At the r2SCAN+rVV10 level, the (010) surface of SrYAgSe3 (Cmcm, #63) (terminated by Sr over 2 Se) shows a surface formation energy of 0.77 J/m2.

According to r2SCAN, thallium selenoiodide (Tl6SeI4) (P4/mnc, #128) has a formation energy from the elements of -0.69 eV per atom. As measured, it has a formation enthalpy of -609.7 kJ/mol, or -0.5745 eV/atom (298 K, EMF).

According to r2SCAN+rVV10, B2 IrAl has a DOS near E_F (about ±0.2 eV) of 0.221 states/eV per atom and an avg. Fermi velocity v_F of 4.008 10⁵ m/s.

According to r2SCAN, SrTl (Pm-3m, #221) has an average net Bader charge per Sr atom of 1.30 e and an average net Bader charge per Tl atom of -1.30 e.

At the rMS-RPBEl level, Ni3AuZn2 (P4/mmm) shows a calculated electronic band gap of 0.00 eV.

At the r2SCAN level, Ta2RhIrSn2 (Pm, #6) shows an average volume of tantalum atoms by Bader partitioning of 15.7 Å³, an average volume of rhodium atoms by Bader partitioning of 21.5 Å³, an average volume of iridium atoms by Bader partitioning of 24.5 Å³ and an average volume of tin atoms by Bader partitioning of 20.1 Å³.

At the PBE+D3 level, ScCo2 (Fd-3m, #227) shows a unit-cell edge length a of 6.807 Å. Measurements on ScCo2 (Fd-3m) find a = 6.921 Å (C15 Cu2Mg type).

According to HSE06, Ge vacancy in γ-Ge3N4 (Fd-3m) (site 16d at 0.5 0.5 0.5) has a (0/+) level relative to the valence band maximum of 1.43 eV, a (0/+) level's depth below the conduction band minimum of 2.01 eV, a (3-/0) level relative to the valence band maximum of 1.88 eV, a (3-/0) level's depth below the conduction band minimum of 1.56 eV, a (4-/3-) level relative to the valence band maximum of 2.11 eV and a (4-/3-) level's depth below the conduction band minimum of 1.34 eV.

At the r2SCAN with spin–orbit coupling level, tantalum diantimonide (TaSb2) (C2/m, #12) (remark: The undoped crystal's own electrons and holes change the coefficient by 10 μV/K or more up to 10²⁰ per cm³ at 300 K, up to 10²¹ at 600 K and up to 10²¹ at 900 K, and the second set's often at heavier doping and lower temperature too. Those values, of which some even have their sign reversed, hang on the overlap, and on giving electrons and holes the same relaxation time. HSE06 gives these bands no gap) shows an undoped Seebeck coefficient along the best-conducting direction at 300 K of -11 μV K⁻¹, an undoped Seebeck coefficient along the best-conducting direction at 600 K of -25 μV K⁻¹, an undoped Seebeck coefficient along the best-conducting direction at 900 K of -35 μV K⁻¹, a S (undoped, second-best conducting axis, 300 K) of -11 μV K⁻¹, a S (undoped, second-best conducting axis, 600 K) of -18 μV K⁻¹ and a S (undoped, second-best conducting axis, 900 K) of -21 μV K⁻¹.

At the r2SCAN level, SrMn6Ge6 (Cmmm, #65) shows an electronic density of states at the Fermi level N(E_F) of 0.52 per eV per atom.

At the r2SCAN level, Au3Sb (Pm-3m, #221) shows an Im ε_inter at ħω = 0.5 eV of 49, an Im ε_inter at ħω = 0.75 eV of 22, an Im ε_inter at ħω = 1 eV of 20, an Im ε_inter at ħω = 1.25 eV of 26, an Im ε_inter at ħω = 1.5 eV of 30 and an Im ε_inter at ħω = 2 eV of 23.

According to PBEsol, Pb4SiGe3 (R3m, #160) has a formation energy from the elements of 0.33 eV per atom.